[HSE06] tetragonal Ga2TeSe2 [I4_1md]: theoretical bandgap = 2.51 eV
[r²SCAN] trigonal Co2Ga2Sn [P-3m1]: 3d-projected local density of states at the Fermi level per eV per cobalt atom = 1.02, 4s-projected local density of states at the Fermi level per eV per gallium atom = 0.028, 4p-projected local density of states at the Fermi level per eV per gallium atom = 0.18, 5s-projected local density of states at the Fermi level per eV per tin atom = 0.022, 5p-projected local density of states at the Fermi level per eV per tin atom = 0.17
[r²SCAN] rhombohedral Na3Mn3TaSe8 [R-3m]: shortest Ta–Se bond length = 2.59 Å, shortest Mn–Se bond length = 2.61 Å, shortest Na–Se bond length = 2.97 Å
[r²SCAN] rhombohedral KTiTe2 [R3m]: K0 = 33 GPa
[r²SCAN] Ti5Si3/AlGaN2(10-10) Schottky junction: interface energy E_int = 0.99 J/m2
[HSE06 with spin–orbit coupling] rhombohedral Ba2CuO2Cl [R-3m], mobile electrons: Seebeck coefficient at 900 K and a carrier concentration of 1e+18 cm⁻³ = -751 μV K⁻¹, Seebeck coefficient at 900 K and a carrier concentration of 1e+19 cm⁻³ = -553 μV K⁻¹, Seebeck coefficient at 900 K and a carrier concentration of 1e+20 cm⁻³ = -355 μV K⁻¹, Seebeck coefficient at 900 K and a carrier concentration of 1e+21 cm⁻³ = -160 μV K⁻¹
[r2SCAN with spin–orbit coupling] hexagonal TbCuPb [P6_3mc], hole-type charge carriers (remark: The undoped crystal's own electrons and holes change the coefficient by 10 μV/K or more up to 10²⁰ per cm³ at 300 K, up to 10²⁰ at 600 K and up to 10²¹ at 900 K, and the second set's often at heavier doping and lower temperature too. Those values, of which some even have their sign reversed, hang on the overlap, and on giving electrons and holes the same relaxation time. r2SCAN can close a real gap. In the DFT code and without spin-orbit coupling, HSE06 gives these bands no gap): Seebeck coefficient at 300 K and a carrier concentration of 1e+18 cm⁻³ = -16 μV K⁻¹, Seebeck coefficient at 300 K and a carrier concentration of 1e+19 cm⁻³ = -16 μV K⁻¹, Seebeck coefficient at 300 K and a carrier concentration of 1e+20 cm⁻³ = -16 μV K⁻¹, Seebeck coefficient at 300 K and a carrier concentration of 1e+21 cm⁻³ = 6 μV K⁻¹
[r²SCAN] hexagonal HfRuSi [P-62m], (11-21) facet, terminated by 2 Si over 2 Hf and, on the other side, terminated by RuSi over Hf: surface energy γ̄ (mean of top and bottom surfaces) = 2.13 J/m2, average tensile surface stress (τ11 + τ22)/2 = 1.6 N/m
[MACE-MPA-0 (machine-learned potential)] D022 TaAl3 [I4/mmm], +2% biaxial strain in the (001) plane: lowest ω_opt(Γ) (< 0 if imaginary) = 164.5 cm-1
[r²SCAN] tetragonal Cu4AuZn4 [I4/mmm]: n(Cu 3d) per atom summed over filled states = 9.8, occupied Cu 3d band centre relative to EF = -3.16 eV, n(Au 5d) per atom summed over filled states = 9.8, occupied Au 5d band centre relative to EF = -5.33 eV, n(Zn 3d) per atom summed over filled states = 10, occupied Zn 3d band centre relative to EF = -7.85 eV
[r²SCAN] orthorhombic SrNbVO6 [P2_12_12]: theoretical bandgap = 3.38 eV
[r²SCAN] monoclinic Mn13Ga9 [C2/m]: 3d-projected local density of states at the Fermi level per eV per manganese atom = 0.78, 4s-projected local density of states at the Fermi level per eV per gallium atom = 0.045, 4p-projected local density of states at the Fermi level per eV per gallium atom = 0.29
[HSE06] fergusonite YNbO4 [C2/c], interstitial Y: (3+/2+) charge transition level above the VBM = 3.52 eV, (3+/2+) charge transition level below the CBM = 1.71 eV, (2-/3-) charge transition level above the VBM = 5.01 eV, (2-/3-) charge transition level below the CBM = 0.23 eV
[r2SCAN+rVV10 shifted to the HSE06 gap] Sr2Ca2Sb2O [I4/mmm]: static refractive index n(0) = 2.72, optical permittivity ε_opt = 7.42, real refractive index (589 nm) = 3.13, long-wavelength birefringence = 0.093, birefringence (λ = 589 nm) = 0.091, direct absorption onset at α = 1 μm⁻¹ = 1.54 eV
[r²SCAN] Cd2MnTe3 [I-4m2]: K0 = 40 GPa
[r2SCAN with spin–orbit coupling] tetragonal FeCoNi6 [P4/mmm]: spin magnetization μ₀M = 1.28 T
[r2SCAN+rVV10] tetragonal RbNaIn2Br8 [I-4m2]: CBM effective mass = 0.43 m₀
[r2SCAN+rVV10] non-crystalline Ge0.15Sb0.54Se0.31 (remark: a learned potential made the glass): harmonic specific heat at 500 K = 0.244 J/g·K, harmonic specific heat at 600 K = 0.244 J/g·K
[r²SCAN] orthorhombic KIn2F7 [Immm]: shortest In–F bond length = 2.08 Å, shortest K–F bond length = 2.75 Å
[r²SCAN] Rh3Ge2 [P-3m1]: zz component of the Ge electric-field-gradient tensor in its principal axis system = 5.73 ×10²¹ V/m², EFG asymmetry parameter η at the Ge site = 0.00, magnitude of CQ(Ge) = 27.1 MHz, highest-frequency Ge NQR line = 4.52 MHz
[PBEsol] langasite-type strontium gallogermanate: shear modulus G = 50 GPa, tensile modulus = 130 GPa
[HLE17] orthorhombic CdMg3S3Se [Pmm2] (remark: doubtful): orientationally averaged effective hole mass (harmonic average) = 0.820 m₀
[r²SCAN] cubic Rb7NaSi8 [Pa-3]: average frequency weighted by the Rb partial VDOS = 62 cm-1, average frequency weighted by the Na partial VDOS = 170 cm-1, average frequency weighted by the Si partial VDOS = 237 cm-1
[r2SCAN+rVV10] monolayer ZrSe2 on Zn(10-10): vacuum level with the sheet relative to that without it = 0.719 eV
[HSE06+D3(BJ)] monoclinic TaPCl [Cm], +2% biaxial strain in the (001) plane: theoretical bandgap = 0.00 eV
[r²SCAN] tetragonal La2ZrPd9 [P4/mmm]: unscreened Drude plasma frequency ħω_p = 3.87 eV, energy of the lowest plasmon mode = 9.91 eV, αs (opaque sample) = 51 %, visible light transmittance of a 10 nm film = 13 %, width of the photon-energy range with hyperbolic dispersion = 0.00 eV, mean imaginary part of the interband dielectric function from 800 to 2500 nm = 5.9
[r2SCAN+rVV10] monoclinic Ba2CaSnSe4 [P2/m]: formation energy from the elements = -1.84 eV/atom
[rev-vdW-DF2] monoclinic AlBN2 [Cm], -0.75% biaxial strain in the (001) plane: atomic volume = 8.9 Å³/atom
[r²SCAN] orthorhombic BaSrCuGeSi2 [Fmmm]: energy below which phonons contribute half of the electrical resistivity at 77 K = 13 meV
[r²SCAN] tetragonal YPtIn6 [P4/mmm]: λ_dip (reflectance) = 690 nm, reflectance at the dip = 61 %
[PBEsol] trigonal Ga2B2As3Sb [P3m1], +1% biaxial strain in the (10-10) plane: atomic volume = 19.2 Å³/atom
[r²SCAN] TaPd5Al [P4/mmm]: interband contribution to ε2 at 0.5 eV = 14, interband contribution to ε2 at 0.75 eV = 18, interband contribution to ε2 at 1 eV = 21, interband contribution to ε2 at 1.25 eV = 26, interband contribution to ε2 at 1.5 eV = 23, interband contribution to ε2 at 2 eV = 34